DFT results

At the DFT-r2SCAN level, NbTi3 in I4/mmm shows a wavelength at the reflectance minimum of 460 nm and a dip reflectivity R_dip of 51 %. At the DFT-r2SCAN level, InZn5Mg6 in P2/m shows a wavelength at the reflectance minimum of 540 nm and a dip reflectivity R_dip of 74 %. According to DFT-r2SCAN, InCuIrMg in F-43m has a wavelength at the reflectance minimum of 460 nm and a dip reflectivity R_dip of 40 %. According to DFT-r2SCAN, Mg6YLa2 in P6/mmm has a wavelength at the reflectance minimum of 690 nm and a dip reflectivity R_dip of 65 %. According to DFT-r2SCAN, Y4IrGe8 in Pmm2 has a wavelength at the reflectance minimum of 510 nm and a dip reflectivity R_dip of 45 %. At the DFT-r2SCAN level, TiCuKSeS2 in P21/m shows a wavelength at the reflectance minimum of 420 nm and a dip reflectivity R_dip of 21 %. According to DFT-r2SCAN, Co2ZrMg in P4/mmm has a wavelength at the reflectance minimum of 420 nm and a dip reflectivity R_dip of 46 %. At the DFT-r2SCAN level, Sr2LaMg2In2 in R-3m shows a wavelength at the reflectance minimum of 500 nm and a dip reflectivity R_dip of 49 %. According to DFT-r2SCAN, In4RhMg in I4/mcm has a wavelength at the reflectance minimum of 610 nm and a dip reflectivity R_dip of 56 %. At the DFT-r2SCAN level, InCuPtZr in F-43m shows a wavelength at the reflectance minimum of 420 nm and a dip reflectivity R_dip of 43 %. At the DFT-r2SCAN level, Ru6Ti5As in Immm shows a wavelength at the reflectance minimum of 580 nm and a dip reflectivity R_dip of 56 %. At the r2SCAN+rVV10 level, SnMgP in C2/m shows a wavelength at the reflectance minimum of 520 nm and a dip reflectivity R_dip of 29 %. According to r2SCAN+rVV10, Zn2Pt2Ba3As4 in P-3m1 has a wavelength at the reflectance minimum of 410 nm and a dip reflectivity R_dip of 29 %. At the DFT-r2SCAN level, Au6ZrSc in Pmm2 shows a wavelength at the reflectance minimum of 430 nm and a dip reflectivity R_dip of 38 %. According to DFT-r2SCAN, PtCu5Zn6 in Immm has a wavelength at the reflectance minimum of 470 nm and a dip reflectivity R_dip of 44 %. At the r2SCAN+rVV10 level, TaMo2Se6 in C2/m shows a wavelength at the reflectance minimum of 580 nm and a dip reflectivity R_dip of 34 %. According to DFT-r2SCAN, AuHf2C in P63/mmc has a wavelength at the reflectance minimum of 520 nm and a dip reflectivity R_dip of 35 %. According to DFT-r2SCAN, HfTi3As4 in P3m1 has a wavelength at the reflectance minimum of 460 nm and a dip reflectivity R_dip of 42 %. According to DFT-r2SCAN, Al3Au2RhHf3 in P-62m has a wavelength at the reflectance minimum of 480 nm and a dip reflectivity R_dip of 44 %. According to DFT-r2SCAN, Ru2CaSb2 in I4/mmm has a wavelength at the reflectance minimum of 400 nm and a dip reflectivity R_dip of 31 %. At the r2SCAN+rVV10 level, PtLa4AsS2 in P2/m shows a wavelength at the reflectance minimum of 620 nm and a dip reflectivity R_dip of 19 %. At the DFT-r2SCAN level, Li3Cu4F12 in Im-3 shows a wavelength at the reflectance minimum of 680 nm and a dip reflectivity R_dip of 0.0 %. According to DFT-r2SCAN, Zn2AuCu3 in C2/c has a wavelength at the reflectance minimum of 420 nm and a dip reflectivity R_dip of 47 %. According to DFT-r2SCAN, Al2Cu in I4/mmm has a wavelength at the reflectance minimum of 520 nm and a dip reflectivity R_dip of 71 %. According to DFT-r2SCAN, CaPtZn in P63/mmc has a wavelength at the reflectance minimum of 390 nm and a dip reflectivity R_dip of 45 %. According to DFT-r2SCAN, AlAuBa in P213 has a wavelength at the reflectance minimum of 580 nm and a dip reflectivity R_dip of 50 %. According to DFT-r2SCAN, ordered BaMg0.5Zn1.5Pt2 in P-4m2 has a wavelength at the reflectance minimum of 480 nm and a dip reflectivity R_dip of 40 %. At the r2SCAN+rVV10 level, NbTiS4 in C2/m shows a wavelength at the reflectance minimum of 410 nm and a dip reflectivity R_dip of 21 %. According to DFT-r2SCAN, Ga4LaSr in Immm has a wavelength at the reflectance minimum of 540 nm and a dip reflectivity R_dip of 40 %. According to DFT-r2SCAN, Ag3MgBa2As4 in P-4m2 has a wavelength at the reflectance minimum of 730 nm and a dip reflectivity R_dip of 26 %. According to DFT-r2SCAN, CuRhNbTa in Pmmm has a wavelength at the reflectance minimum of 420 nm and a dip reflectivity R_dip of 48 %. At the DFT-r2SCAN level, ZnAuCa in Pnma shows a wavelength at the reflectance minimum of 630 nm and a dip reflectivity R_dip of 52 %.